First-principles data

r2SCAN predicts that the indium molybdenum oxide InMo<sub>2</sub>O<sub>4</sub> [P-1] has a density of 5.93 g/cm³ and a cohesive energy of 5.31 eV/atom.
r2SCAN gives Ba<sub>8</sub>SrB<sub>6</sub>N<sub>12</sub> [Pm-3m] (remark: has imaginary modes; without LO-TO splitting) a highest zone-center phonon frequency of 1714 cm-1.
r2SCAN+rVV10 predicts that Si<sub>0.19</sub>C<sub>0.44</sub>N<sub>0.12</sub>H<sub>0.25</sub> glass (2.730 g/cm3) (remark: a learned potential made the glass) has a Young's modulus of 264.340 GPa, a mean coordination of 3.625, a mean bond length of 1.679 Å, a formation energy of -0.006 eV/atom and a pressure of 14.518 GPa.
r2SCAN predicts that LaPdIn<sub>5</sub> intermetallic [P4/mmm] (remark: metallic, and in good metals electrons carry most of the heat) has a bulk over shear modulus of 2.07, a longitudinal sound speed of 3.71 km/s, a transverse sound speed of 2.01 km/s, a mean sound speed of 2.24 km/s, a Debye temperature of 229 K and a minimum lattice thermal conductivity of 0.51 W/(m K).
r2SCAN+rVV10 gives P-3m1 MgCl2(0001) on R3m MoS2(0001) a work of separation of 0.218 J/m², a shortest distance across of 3.48 Å and an interface dipole of -0.0389 eV.
r2SCAN+SOC gives AlPTe<sub>4</sub> [P-42c] a r2SCAN gap with the coupling of 0.64 eV.
r2SCAN+rVV10 gives fcc Cu(100) grown on tetragonal Sr<sub>4</sub>As<sub>2</sub>O(001) a shortest distance across of 2.50 Å and an interface dipole of 2.20 eV.
r2SCAN+rVV10 with HSE06 band edges predicts that Dy<sub>Na</sub> in sodium dysprosium chloride Na<sub>3</sub>DyCl<sub>6</sub> [P2<sub>1</sub>/c] (atomic position 4e: 0.21, 0.09, 0.74) (remark: 4f levels left out) has a transition level above valence band (+2/+1) of 4.91 eV, a transition level below conduction band (+2/+1) of 1.86 eV, a transition level above valence band (+1/0) of 5.44 eV, a transition level below conduction band (+1/0) of 1.32 eV, a transition level above valence band (0/-1) of 6.19 eV and a transition level below conduction band (0/-1) of 0.58 eV.
AM05 gives the lithium zinc scandium oxide LiZn<sub>2</sub>ScO<sub>4</sub> [Ama2] (remark: doubtful) a hole mass (harmonic mean over directions) of 3.402 m_e.
r2SCAN+rVV10 predicts that Sr8As5P [I-4] has a volume of 29.5 Å³/atom.
r2SCAN gives zirconia [I4/m] a net magnetic moment of 0.00 μB/atom.
r2SCAN gives tugtupite (Na<sub>4</sub>BeAlSi<sub>4</sub>O<sub>12</sub>Cl) a calculated band gap of 5.34 eV.